Computed values

Calculations on SrBe2N2 in I4/mcm with SevenNet-0 (machine-learned potential) yield a unit cell volume of 242.0 Å³, a number of formula units Z of 4 and a volume per atom of 12.10 Å³.
Calculations on zinc-blende GaSb with r²SCAN+rVV10 yield a conventional cell volume (8 atoms) of 227.4 Å³.
Calculations on RhGa3 in P42/mnm, no. 136 with PET-OMATPES (a learned potential that was trained on r²SCAN), at its own relaxed structure and not DFT's yield a cell volume V (Z = 4) of 276.8 Å³ and a volume per atom of 17.30 Å³.
With DFT (PBE), we obtain for BeHg2Cd2Te5 in R3m, no. 160 a unit-cell volume (hexagonal axes) of 1016 Å³ and a number of formula units Z of 3.
Calculations on BC2N in P2221, no. 17 with vdW-DF2 yield a unit-cell volume of 50.66 Å³ and a number of atoms in the cell of 8.
With HSE06 hybrid DFT, we obtain for Pd2Ni4ZnCd5 in I4/mmm, no. 139 a unit cell volume of 362.7 Å³ and a number of atoms in the cell of 24.
Calculations on NbPd14In in P4/mmm, no. 123 with r2SCAN meta-GGA yield a volume of the unit cell (16 atoms) of 244.6 Å³.
Calculations on SrCdIn in C2/m with HISS yield a unit cell volume (Z = 4) of 354.5 Å³.
With r2SCAN meta-GGA, we obtain for MgZnAl in P-62m, no. 189 a unit-cell volume of 157.7 Å³ and a number of atoms in the cell of 9.
Calculations on stannite CuZn2InS4 in I-42m, no. 121 with r2SCAN meta-GGA yield a conventional cell volume (Z = 2) of 325.9 Å³.
With GFN1-xTB (tight binding), we obtain for Mo3ReSe8 in Pmm2 (remark: doubtful: it relaxed to a cell whose proportions differ from the given one's by over 8%) a unit-cell volume (Z = 1) of 237.4 Å³ and a volume per atom of 19.78 Å³.
Calculations on RhPtNiAl3 in P4mm with DFT (PBE) yield a unit cell volume (6 atoms) of 80.85 Å³.
Calculations on Sr2AgAl in C2, no. 5 with rMS-RPBEl yield a volume of the conventional unit cell of 272.6 Å³, a number of formula units Z of 2 and a volume per atom of 34.08 Å³.
Calculations on vacancy-ordered double perovskite Cs2HfI6 with DFT (PBE) yield a unit cell volume of 1733 Å³ and a number of atoms in the cell of 36.
With r2SCAN meta-GGA, we obtain for NaHfI5 in Cmmm a unit cell volume of 727.0 Å³, a number of atoms in the cell of 14 and a volume per atom of 51.93 Å³.
Calculations on chiolite Na5Al3F14 with DFT (PBE) yield a volume of the conventional unit cell of 538.6 Å³, a number of formula units Z of 2 and a volume per atom of 12.24 Å³.
Calculations on LiCoC4O4 in P-43m, no. 215 with DFT-LDA yield a unit cell volume (10 atoms) of 166.8 Å³.
With r2SCAN meta-GGA, we obtain for TlReO4 in Cmc21, no. 36 a unit cell volume of 1788 Å³, a number of formula units Z of 16 and a volume per atom of 18.62 Å³.
With MACE-MPA-0 (machine-learned potential), we obtain for Mn3Fe3GaSi in R3m, no. 160 a unit cell volume (hexagonal axes) of 281.3 Å³ and a number of atoms in the cell of 24.
Calculations on monoclinic Na3ScF6 with r²SCAN+rVV10 yield a unit cell volume (Z = 2) of 253.2 Å³.
Calculations on SrCaAg4 in Cm, no. 8 with HSE06 hybrid DFT yield a cell volume of 302.6 Å³ and a number of formula units Z of 2.
Calculations on KInBr4 in Pnna, no. 52 with r²SCAN+rVV10 yield a unit-cell volume (24 atoms) of 828.0 Å³.
Calculations on NbSSe in R3m, no. 160 with r²SCAN+rVV10 yield a volume of the conventional unit cell (hexagonal axes) of 189.1 Å³ and a number of formula units Z of 3.
Calculations on ZrPtSe2Te2 in Pm with r²SCAN+D3(BJ) yield a unit-cell volume of 153.4 Å³ and a number of atoms in the cell of 6.